formula	space group	theory	remark	E_f [eV atom⁻¹]	lab value
Au2CdGeSe2Te2	Fmm2	SG4	doubtful: it includes the strain energy of another functional's geometry	-0.07	-
MnLi2Br6	R-3	r2SCAN+U+rVV10	-	-1.13	-
AgPtPd3Sr	R3m	PET-OMAD-S (machine-learned potential)	-	-0.33	-
GaB3AsBi3	Cm	PET-OMAD-S (machine-learned potential)	-	0.55	-
NbYb6O12	R-3	r²SCAN	doubtful: two programs disagree under PBEsol	-3.15	-
Mg2TiS4	P-3m1	r²SCAN	-	-1.52	-
beta-PbLi	Pm-3m	r²SCAN	-	-0.32	formation enthalpy = -61.2 kJ/mol (β-brass type, 298 K)
CaLi2Si	F-43m	LDA	-	-0.32	-
SnInNaO4	I-4	SCAN	doubtful: it includes the strain energy of another functional's geometry	-1.63	-
C14 HfAl2	P63/mmc	r2SCAN+rVV10	-	-0.51	-
Bi2S6O21	P-1	r²SCAN	-	-1.36	-
LaMn6Ge6	Cmmm	r²SCAN	-	-0.24	-
SnPbIn2KRb	Imm2	BLYP	-	-0.29	-
Pu2NpRb3S6	C2/m	r2SCAN+rVV10	-	-1.95	-
NbAu3Te4	Ima2	SevenNet-0 (machine-learned potential)	-	-0.20	-
MnWNbTa	F-43m	r²SCAN	-	0.02	-
Zr3SSe2Te3	P3m1	rMS-RPBEl	doubtful: it includes the strain energy of another functional's geometry	-1.14	-
GdRbTe4	P4/nbm	r2SCAN+rVV10	-	-1.11	-
ordered CdSe0.75S0.25	Pmn21	r²SCAN	-	-0.77	-
Ca4Sr3BaSb4	Amm2	r²SCAN	-	-1.12	-
LaAsTe	Pnma	PBEsol	-	-1.27	-
CsV3O6(TeO3)2	P63	r²SCAN	-	-2.04	-
SiSe	Cmcm	rev-vdW-DF2	-	0.03	-
Mn2YSiN	Cmcm	r²SCAN	-	-0.90	-
Zr2InC MAX phase	P63/mmc	revPBE	-	-0.70	-
CoFeP	Pnma	r²SCAN	-	-0.43	-
InNiY4	F-43m	r²SCAN	-	-0.39	-
PbNiCu2O4	P2/m	PBEsol	not the ground state	-0.65	-
SrBaNBr	R3m	r²SCAN	-	-1.48	-
InAu2	Fd-3m	PBEsol	-	-0.06	-
Rb2MnZr3O8	R3m	r2SCAN+U	-	-3.06	-
Sn2Cd2As3P	C2	r2SCAN+rVV10	-	-0.17	-